First-principles data

formula; symmetry; functional; remark; result
PtCoNi2B2; Fmm2; rVV10; -; "unit cell volume (24 atoms) 237.4 Å³; volume per atom 9.891 Å³"
TaW5; Cmmm, No. 65; r2SCAN; -; "unit cell volume (12 atoms) 194.2 Å³; volume per atom 16.18 Å³"
LiSnSr; P-6m2, No. 187; LDA; -; "unit cell volume 78.70 Å³; number of formula units Z 1; volume per atom 26.23 Å³"
CoMoN3Sr; Pna21, No. 33; r2SCAN; -; "unit cell volume (24 atoms) 334.1 Å³; volume per atom 13.92 Å³"
Li2VNbO6; Fm-3m; r2SCAN; -; "unit cell volume (40 atoms) 442.4 Å³; volume per atom 11.06 Å³"
LaO12Ta2Y4; Cm, No. 8; SevenNet-l3i5 (machine-learned potential); -; "unit cell volume 538.3 Å³; number of atoms in the cell 38"
MnSTe; F-43m; PBEsol; -; unit cell volume (48 atoms) 883.8 Å³
Rb2SnBrClI4; I4mm; PBEsol; -; "unit cell volume (18 atoms) 695.1 Å³; volume per atom 38.62 Å³"
Fe4RhTi5; P4/mmm, No. 123; optB88-vdW; -; "unit cell volume (Z = 1) 132.7 Å³; volume per atom 13.27 Å³"
ordered Cd0.5Zn0.5CN2; P-4m2, No. 115; r2SCAN+rVV10; -; "unit cell volume 115.2 Å³; number of atoms in the cell 8; volume per atom 14.40 Å³"
ScCu2Al; Fm-3m; PBEsol; -; "unit cell volume (16 atoms) 230.7 Å³; volume per atom 14.42 Å³"
GeO3Sn; Cmcm, No. 63; TM; -; unit cell volume (20 atoms) 248.9 Å³
CoHgMn2Se4; Pmn21, No. 31; r2SCAN; -; "unit cell volume 400.6 Å³; number of formula units Z 2"
Cu2GeZr; Fm-3m, No. 225; WC; -; unit cell volume (Z = 4) 236.9 Å³
SnHfGe2; R3m; MACE-MPA-0 (machine-learned potential); -; "unit cell volume (hexagonal axes, 12 atoms) 346.7 Å³; volume per atom 28.90 Å³"
TiNiGeV; Pmn21; PET-OMat-S (machine-learned potential); -; "unit cell volume (Z = 2) 111.4 Å³; volume per atom 13.93 Å³"
ordered Ba0.5Sr0.5In2As2; P-3m1, No. 164; PET-OMat-S (machine-learned potential); -; "unit cell volume (10 atoms) 303.1 Å³; volume per atom 30.31 Å³"
Ge2NiPd3Si2; Pm, No. 6; PET-OMat-S (machine-learned potential); -; unit cell volume (8 atoms) 121.0 Å³
Cd3Te2Cl2; I213; r2SCAN; doubtful: two programs disagree under PBEsol; unit cell volume (28 atoms) 838.0 Å³
Au2Ga4Sc3; C2/m, No. 12; PBEsol; -; "unit cell volume 320.8 Å³; number of formula units Z 2"
Mo2NbS4Se2; P3m1, No. 156; BEEF-vdW; -; "unit cell volume 190.8 Å³; number of formula units Z 1"
Sn3ZnS4; R-3m; PET-MAD-S 1.6 (machine-learned potential); -; unit cell volume (hexagonal axes, 24 atoms) 534.5 Å³
GeRu; Pm-3m, No. 221; r2SCAN; -; unit cell volume (2 atoms) 27.33 Å³
BaCaO6Zr2; P4/mmm, No. 123; PBE; -; "unit cell volume 146.3 Å³; number of formula units Z 1; volume per atom 14.63 Å³"